Compound  Symmetry  Theory  Result
Ba2ScTaO6  P4/mmm  DFT (PBE)  unit cell volume 142.9 Å³; number of atoms in the cell 10; volume per atom 14.29 Å³
SnGeO$_4$  P$\bar{4}$2$_1$m, tetragonal  r2SCAN meta-GGA  unit cell volume 127.9 Å³; number of formula units Z 2
Pb$_2$ZrNbO$_6$  P4/mmm, tetragonal  DFT (PBEsol)  unit cell volume 136.9 Å³; number of formula units Z 1
ZrTiGe  P4/nmm, tetragonal  r2SCAN+SOC  cell volume 108.7 Å³; number of formula units Z 2
RbK2LaBr6  R3  MACE-MPA-0 (machine-learned potential)  cell volume (hexagonal axes, 30 atoms) 1309 Å³
Y2CuGe  Amm2  HSE06 hybrid DFT  volume of the unit cell 182.5 Å³; number of formula units Z 2
LuSbTe  I4/mmm  DFT (PBEsol)  volume of the unit cell 314.6 Å³; number of atoms in the cell 12
NbReSi  P-62m  r2SCAN meta-GGA  volume of the conventional unit cell 133.7 Å³; number of formula units Z 3
ScZnIn$_2$  P4/mmm, tetragonal  PET-OMat-S (machine-learned potential)  unit cell volume (4 atoms) 83.24 Å³
RbVO2(SO4)·3H2O  P21  r2SCAN meta-GGA  unit cell volume 391.0 Å³; number of atoms in the cell 36; volume per atom 10.86 Å³
Ti$_2$Ga  P6$_3$/mmc, hexagonal  r2SCANh  unit-cell volume 97.08 Å³; number of atoms in the cell 6
ZnSnCl6  P-3  PET-MAD-S 1.6+D3(BJ) (machine-learned potential)  conventional cell volume (24 atoms) 568.1 Å³